Calculated properties

| Crystal | Space group | Method | Formation energy per atom [eV atom⁻¹] |
|---|---|---|---|
| HfLi<sub>4</sub>O<sub>6</sub>Zr | C2 | HSE06 hybrid DFT | -2.86 |